Computed values

Compound & Space group & Case & Method & Remark & Result \\
\hline
NbRu6In5 & Cmmm & 99Ru Mössbauer spectroscopy & r2SCAN meta-GGA & - & mean IS (vs. metallic Ru) -0.65 mm/s \\
NaTlMnBr4 & P21/m & - & r2SCAN+U+rVV10 & - & theoretical E_g (direct) 4.05 eV; theoretical energy gap including spin-orbit interaction 3.59 eV \\
ordered AlSb0.5P0.5 & P-4m2 & CB electrons & HSE06+SOC & - & Seebeck coefficient at 900 K and a carrier concentration of 1e+18 cm⁻³ -535 μV/K; Seebeck coefficient at 900 K and a carrier concentration of 1e+19 cm⁻³ -342 μV/K; Seebeck coefficient at 900 K and a carrier concentration of 1e+20 cm⁻³ -164 μV/K \\
scheelite hafnium germanate & - & p-type carriers & r2SCAN+SOC & - & max. power factor/τ (T = 300 K) 27 ×10¹⁰ W/(m K² s); max. power factor/τ (T = 600 K) 40 ×10¹⁰ W/(m K² s); max. power factor/τ (T = 900 K) 44 ×10¹⁰ W/(m K² s) \\
FeRh3 & P63/mmc & - & r2SCAN meta-GGA & - & Fe 3d orbital occupancy per atom 6.4; occupied Fe 3d band centre relative to E_F -3.62 eV; Rh 4d orbital occupancy per atom 8.3; occupied Rh 4d band centre relative to E_F -2.95 eV \\
orthorhombic BaAg2 (121) deposited on cubic TmMg (110) & - & - & r2SCAN+rVV10 & - & W_sep 1.52 J/m^2; closest atomic contact across the interface 2.69 angstrom; Φ(BaAg2) − Φ(TmMg) -1.22 eV \\
Ag4CdSi2S7 & Cc & silicon vacancy (V(Si)), at (0.14, 0.19, 0.72), Wyckoff 4a & r2SCAN with HSE06 band edges & - & E(+/0) - E_VBM 0.47 eV; E_CBM - E(+/0) 1.91 eV \\
Ba2Pd6BAs & R-3m & - & r2SCAN meta-GGA & - & magnitude of e²qQ/h at the B site 0.351 MHz; highest NQR transition frequency for B 0.175 MHz; EFG V_zz (As) 0.64 ×10²¹ V/m²; quadrupole asymmetry parameter for arsenic 0.00; magnitude of e²qQ/h at the As site 4.83 MHz; highest NQR transition frequency for As 2.41 MHz \\
C6H13N15O5 & P-1 & - & r2SCAN+rVV10 & - & m_e* (DOS) 13 m_e; N_c at room temperature 1.2e+21 cm⁻³; energy separation to the next conduction band 0.01 eV; hole effective mass m_p* 21 m_e; valence-band density-of-states effective mass 11 m_e; valence band effective density of states N_v at room temperature 9.3e+20 cm⁻³ \\
Pd3Zn & Pm-3m & (001) plane strained biaxially by +1.5%, remaining dimensions unchanged & WC & - & theoretical band gap 0.0 eV \\
strontium peroxide & C2/c & biaxially strained by -0.75% in the (001) plane & HSE06 hybrid DFT & - & theoretical lowest direct bandgap 5.440 eV \\
Hf4Pd5In & P4/mmm & - & r2SCAN-L & doubtful: it includes the strain energy of another functional's geometry & E_f -0.6 eV/atom \\
ZrTi2Ge (010) & Cmcm & slab: large & learned potential, on a structure that it relaxed and DFT didn't & - & MLIP adsorption energy of CO at the MLIP-relaxed geometry, without DFT relaxation -1.47 eV \\
Ag2Al2Se3S & C2 & aluminum vacancy (V(Al)) & r2SCAN with HSE06 band edges & - & E(-/2-) - E_VBM 1.23 eV; E_CBM - E(-/2-) 1.28 eV \\
full-Heusler TaFe2Al & - & pressure: 16 GPa & r2SCAN meta-GGA & - & min. optical phonon freq. at Γ (imag. as negative) 247.7 cm^-1; direction-averaged lattice contribution to the thermal conductivity at room temperature 47.86 W m⁻¹ K⁻¹; Tr(κ_L)/3 at room temperature with zero isotopic mass variance 48.45 W m⁻¹ K⁻¹ \\
Cu4AgAl & C2/m & - & r2SCAN meta-GGA & - & Debye temperature (elastic) 310.1 K \\